Computed values

* pyrite-type SiN2: DFT (r2SCAN) total spin moment per formula unit 0.00 μB
* tetragonal MnTlAl2 (I4/mmm, tetragonal): DFT (LDA) (remark: not the ground state) total spin moment per formula unit 2.74 μB
* hexagonal NaGaTaN3 (P63mc, hexagonal): DFT (r2SCAN) total spin moment per formula unit 0.00 μB
* cubic MoO3: r2SCAN+U total spin moment per formula unit 0.00 μB
* tetragonal KLaRu2O6 (P4/mmm, tetragonal): SCAN (remark: another spin order may be lower) total spin moment per formula unit 4.00 μB
* monoclinic MgCdCo2O4 (Pm, monoclinic): DFT (r2SCAN) (remark: not the ground state) total spin moment per formula unit 6.01 μB
* tetragonal AuCrF3 (P4mm, tetragonal): r2SCAN+U total spin moment per formula unit 0.00 μB
* cubic HfCo2Ga (Fm-3m, cubic): PBEsol+SOC (remark: other calculations of this phase find no net moment) total spin moment per formula unit 0.95 μB
* Ca4La3Au3 (P63mc): DFT (r2SCAN) total spin moment per formula unit 1.49 μB
* orthorhombic Ni4MnCu3 (Fmm2, orthorhombic): DFT-PBEsol (remark: another spin order may be lower) total spin moment per formula unit 4.84 μB
* L12 ScPt3 (Pm-3m): LAK total spin moment per formula unit 0.23 μB
* rhombohedral Y2Zr5O13 (R3, rhombohedral): DFT (r2SCAN) total spin moment per formula unit 0.00 μB